compound	space group	system	theory	remark	thermopower at 600 K for a doping level of 1e+18 cm⁻³ [μV/K]	thermopower at 600 K for a doping level of 1e+19 cm⁻³ [μV/K]	thermopower at 600 K for a doping level of 1e+20 cm⁻³ [μV/K]	thermopower at 600 K for a doping level of 1e+21 cm⁻³ [μV/K]
tetragonal ordered Mg0.2Cd0.8Se	I-4	holes	r2SCAN + spin-orbit coupling	-	633	435	245	100
KAuF6	R-3m	holes	HSE06 + spin-orbit coupling	The holes are so heavy that they may hop rather than move in bands, which the calculation assumes	840	642	443	240